Calculated properties

Compound & Symmetry & Case & Functional & Mean width of the phonons, as a share of their frequency, in r2SCAN at 300 K [%] & Share of the lattice thermal conductivity that is tunnelling between modes at 300 K by the Boltzmann equation in r2SCAN [%] \\
\hline
MgP8N14 & Cmcm & temperature: 300 & Boltzmann equation in r2SCAN & 1.0 & 3.45 \\